First-principles data

Calculations on CsUTeO6 (Imma) with r²SCAN yield an a-axis electron effective mass of 1.5 mₑ, a c-axis electron effective mass of 1.6 mₑ and an electron effective mass m_e* along the b direction of 1.6 mₑ.

Calculations on CaMgSe₂ (P4/mmm, #123) with r²SCAN yield a per-axis rms displacement of Ca atoms from equilibrium at 0 K of 0.050 Å, a per-axis rms displacement of Mg atoms from equilibrium at 0 K of 0.073 Å and a per-axis rms displacement of Se atoms from equilibrium at 0 K of 0.046 Å.